AlBN2 (P-6m2) by LDA -> unit cell volume (4 atoms) 47.33 Å³